r2SCAN predicts that rhombohedral CaInPd4Sn2 (R-3m) has a D(E_F) with spin-orbit interaction of 0.33 per eV per atom.